{"formula": "CsK3Se2", "sg": "P-4m2", "xc": "r²SCAN", "lattice constant a [Å]": 5.592, "lattice constant c [Å]": 7.906, "density [g/cm³]": 2.742, "mean distance to the nearest neighbour [Å]": 3.401}
{"formula": "DySbI6", "sg": "C2", "xc": "r²SCAN+rVV10", "energy of formation [eV per atom]": -0.99}
{"formula": "Sc2InAl", "sg": "I4/mmm", "xc": "r²SCAN", "energy of formation [eV per atom]": -0.50}
{"formula": "FeCrSi", "sg": "F-43m", "case": "(110)-oriented surface, 5.6 Å thin film", "xc": "GGA-PBEsol", "work function [eV]": 4.82}
{"formula": "Fe50Co36B14 glass", "xc": "r²SCAN", "remark": "a learned potential made the glass", "density [g/cm³]": 7.869, "mean coordination": 12.455, "mean bond length [Å]": 2.488, "formation energy [eV/atom]": 0.035}
{"formula": "AlPO4 (10-10) [P3121]/ZnSiN2 (010) [Pna21] heterointerface", "xc": "r²SCAN+rVV10 with HSE06 band edges", "valence offset (film less substrate) [eV]": -3.62, "conduction offset (film less substrate) [eV]": -0.654}
{"formula": "Sn2MnLa6S14", "sg": "P3", "case": "(10-10)-oriented surface, terminated by S over S, La, SnS, S, La and S, from the bulk band edges", "xc": "HSE", "surface electron affinity [eV]": 3.33}
{"formula": "Rb3MnIn3Br8", "sg": "R-3m", "xc": "r²SCAN+U+rVV10", "mean Bader basin volume (Rb) [Å³]": 28.7, "mean Bader basin volume (Mn) [Å³]": 12.8, "mean Bader basin volume (In) [Å³]": 32.7, "mean Bader basin volume (Br) [Å³]": 40.7}